Computed values

MACE-MPA-0 (machine-learned potential) run on rhombohedral Mg3GaAlO6 in R3m, no. 160 finished: unit cell volume (hexagonal axes, Z = 3) = 371.9 Å³
r²SCAN run on orthorhombic Fe5RhPt4 in Pmmm, no. 47 finished: unit cell volume = 137.7 Å³, number of formula units Z = 1
r²SCAN run on NaB2F7 in Pc finished: cell volume V (20 atoms) = 277.6 Å³, volume per atom = 13.88 Å³
r²SCAN run on ScTiB4 in Immm finished: unit cell volume (12 atoms) = 110.9 Å³, volume per atom = 9.240 Å³